DFT-PBEsol predicts that KCu$_2$S$_2$ [I4/mmm, no. 139] has a unit cell volume (Z = 2) of 184.6 Å³ and a volume per atom of 18.46 Å³.
DFT-PBEsol gives V2Si2O7 [Fd-3m] a unit cell volume of 755.7 Å³ and a number of atoms in the cell of 88.
DFT-HSE06 gives AgCoSe2 [C2/m] a unit cell volume of 161.1 Å³ and a number of formula units Z of 2.
DFT-r2SCAN predicts that Ba$_3$Pd$_3$Zn$_3$GaSi$_2$ [Cm, no. 8] has a unit cell volume (Z = 2) of 571.7 Å³ and a volume per atom of 23.82 Å³.